Calculations on CaOs$_{2}$Al$_{3}$ (P4/mmm, #123) with DFT (LDA) yield a volume of 16.0 Å³/atom.
With DFT-r2SCAN, we obtain for CdThV2O8 (I-4m2) a calculated band gap of 3.48 eV.